Crystal, Space group, System, Functional, Remark, Result
InSn4, Immm, -, r2SCAN meta-GGA, -, resistivity times mean free path along worst axis 9.62 ×10⁻¹⁶ Ω m²
Rb3AuGe4, Pmmn, "P at the Ge position, 4f site at (0.55, 0.25, 0.56)", DD-RSH-CAM, further charges may be stable, transition level above valence band (+1/0) 1.46 eV; transition level below conduction band (+1/0) 0.06 eV
FeV2S6, C2/m, -, rVV10, -, mean distance from the Fe site to its 6 nearest neighbours 2.324 Å
Cs2BeO2, C2/m, -, r²SCAN + SOC, -, valence spin splitting 0.00 meV; valence spin splitting coefficient α 0.00 eV Å; conduction spin splitting 0.00 meV; conduction spin splitting coefficient α 0.00 eV Å
TbRh2B2C, I4/mmm, "(100) face, 3.8 Å thick layer", DFT (PBEsol), -, surface energy 2.11 J/m2
LaH2/GaN(0001), -, -, r²SCAN with HSE06 band edges, this method failed its lab check, electron barrier 0.31 eV; hole barrier 2.84 eV
MgIn4SnS8, R3m, -, r2SCAN meta-GGA, -, colour CIELAB (L*) 55; colour CIELAB (a*) 2; colour CIELAB (b*) -9; colour CIELAB (C*) 9
MnUSe3, Cmcm, -, r2SCAN meta-GGA, -, bulk modulus 72 GPa
LiRhSe2, P-3m1, -, DFT (PBEsol), "doubtful: the k-mesh, or the interpolation on it, may be too coarse", refractive index at 589 nm 3.626; extinction coefficient at 193 nm 1.764
LiThAgAs2, P3m1, -, HSEsol, -, net magnetic moment 0.00 μB/atom
Ba4ClF7, Pm, -, DFT (PBEsol), -, mean electron effective mass 0.49 m_e
ScPtSi, P-62m, -, r2SCAN meta-GGA, -, volume 16.2 Å³/atom
Rb2MgTe2, Ibam, (110) face, r²SCAN+rVV10, -, surface energy 0.27 J/m2
inverse spinel NiFe2O4, Imma, -, r²SCAN+U, -, mean electron effective mass 2.60 m_e
LiIn2Se3I, P1, -, DFT (PBEsol), -, volume 29.4 Å³/atom
KBa2P5O15, Pc, -, r2SCAN meta-GGA, -, elastic constant (C11) 72.5 GPa; elastic constant (C12) 25.8 GPa; elastic constant (C13) 34.8 GPa; elastic constant (C22) 65.4 GPa; elastic constant (C23) 31.6 GPa; elastic constant (C33) 58.4 GPa